Computed values

Calculations on MgCdS2 in Pmc21 with HSE yield a cell volume V (8 atoms) of 192.4 Å³. Calculations on L12 TiPt₃ with TPSS yield a cell volume V (4 atoms) of 60.52 Å³. Calculations on Al₂Ir in P4/mmm, tetragonal with LDA yield a cell volume V of 49.35 Å³ and a number of atoms in the cell of 3. Calculations on ordered WSe₁.₅Te₀.₅ in C2/m, monoclinic with r2SCAN+D3(BJ) yield a cell volume V (24 atoms) of 525.1 Å³. With r2SCAN+rVV10, we obtain for NaMoIO₆ in P2₁2₁2, orthorhombic a cell volume V (Z = 2) of 248.8 Å³ and a volume per atom of 13.82 Å³. Calculations on ZrMo₃N₄ in P2/m, monoclinic with SCAN yield a cell volume V of 83.78 Å³ and a number of atoms in the cell of 8. Calculations on zinc-blende InN with GGA-PBE yield a cell volume V (8 atoms) of 128.0 Å³. Calculations on BaLu₂O₄ in Cmcm, orthorhombic with HSE yield a cell volume V (Z = 4) of 422.2 Å³ and a volume per atom of 15.08 Å³. With r2SCAN+rVV10, we obtain for TaWCo4 in P63mc a cell volume V (Z = 2) of 143.0 Å³. Calculations on Ba3PaPu2O9 in C2/m with r2SCAN+U yield a cell volume V (30 atoms) of 521.1 Å³. Calculations on Pb2ZrTiO6 in P4mm with MACE-MPA-0 (machine-learned potential) yield a cell volume V of 143.1 Å³ and a number of atoms in the cell of 10. With r²SCAN, we obtain for Ta₄CoBe in P4/mcc, tetragonal a cell volume V (12 atoms) of 181.1 Å³.